DFT results

Within DFT (PBE), D0a TiCu₃ is found to have a volumetric mass density of 7.60 g/cm³, an energy relative to the most stable decomposition products of 2 meV/atom, an E_coh of 4.07 eV/atom and a DOS at the Fermi level of 0.73 per eV per atom.
Within r2SCAN meta-GGA, Li₂SrCa₂O₄ (R3m, rhombohedral) is found to have an atomic volume of 13 Å³ per atom.